Crystal & Symmetry & Case & Functional & Specific surface energy [J m-2] \\
\hline
Li$_{2}$NbO$_{3}$ & Immm, orthorhombic & (001) slab & DFT (r2SCAN) & 1.01 \\